First-principles data

formula & symmetry & system & functional & remark & result \\
\hline
Ge₃Te₄ & C2/m, monoclinic & - & r²SCAN+rVV10 & - & ε″ (interband, 0.5 eV) 34; ε″ (interband, 0.75 eV) 26; ε″ (interband, 1 eV) 15; ε″ (interband, 1.25 eV) 15; ε″ (interband, 1.5 eV) 19; ε″ (interband, 2 eV) 21 \\
GaAu₃Zr₂ & Fmmm, orthorhombic & - & r²SCAN & - & modulus of elasticity in shear 54.0 GPa; E 144 GPa; Poisson coefficient 0.33; volumetric mass density 12.8 g/cm^3; hydrostatic bulk modulus 140 GPa; elastic anisotropy (universal index) 0.68 \\
Co₂BaGe₂ & I4/mmm, tetragonal & - & r²SCAN & - & modulus of elasticity in shear 35.9 GPa; E 89.2 GPa; Poisson coefficient 0.24; volumetric mass density 6.59 g/cm^3; hydrostatic bulk modulus 57.6 GPa; elastic anisotropy (universal index) 1.1 \\
Cu2GaAlO4 & P-3m1 & Sn substituting for Ga, 1 in 4 & LDA & doubtful: it includes the strain energy of another functional's geometry & substitution energy 2.91 eV \\
CsTl2PuI6 & R3 & - & r²SCAN+U & - & closest Pu–I contact distance 3.12 Å; closest Tl–I contact distance 3.44 Å; closest Cs–I contact distance 3.79 Å \\
SrBr₂·H₂O & Pnma, orthorhombic & - & r²SCAN & - & B/G 2.13; longitudinal sound velocity v_L 3.50 km/s; speed of sound (transverse waves) 1.88 km/s; average sound velocity 2.10 km/s; Θ_D 234 K; κ_ph,min 0.57 W/(m K) \\
RuNiYb₂O₆ & C2/m, monoclinic & - & r²SCAN+U & - & computed band gap of the insulating spin channel 2.49 eV \\
AlWSe₄ & C2/m, monoclinic & - & PBEsol & - & incompressibility 64 GPa \\